DFT-LDA run on GaAlTe3 (Cmc21) finished: hole mass (harmonic mean over directions) = 0.506 m_e
DFT (r2SCAN) run on strontium gallium oxide SrGa2O4 (P21/c, no. 14) (remark: without LO-TO splitting) finished: highest zone-center phonon = 783 cm-1
DFT (r2SCAN) run on strontium silver lead chloride SrAg2PbCl6 (R-3, no. 148), at 3 GPa finished: lowest optical phonon at the zone centre (negative if imaginary) = 35.32 cm⁻¹, mean electronic relative permittivity = 3.674, long-wavelength refractive index (mean over directions) = 1.917, birefringence (extraordinary less ordinary index) = 0.063
DFT (r2SCAN) run on nickel rhodium beryllium silicide Ni4RhBe4Si (P4/m, no. 83), (121)-oriented surface, no spin finished: work function = 5.09 eV
DFT (r2SCAN) run on HoAsS (Pnma, no. 62) finished: rms displacement at 298 K (S, a) = 0.076 Å, rms displacement at 298 K (S, b) = 0.072 Å, rms displacement at 298 K (S, c) = 0.073 Å
r2SCAN+rVV10 run on single-layer HfSe2 on an Ir(110) electrode (remark: the sheet didn't stay whole) finished: unrelaxed work of separation = 2.011 J/m², spacing = 2.148 Å, work function of the contact = 4.844 eV
DFT (PBEsol) run on Ta6CrOsRu4 intermetallic (Immm, no. 71), at 6 GPa finished: density of states within about 0.4 eV of the Fermi level = 0.853 states/eV per atom
r2SCAN+SOC run on C7H9ClN4O (P-1, no. 2) finished: r2SCAN gap with the coupling = 3.29 eV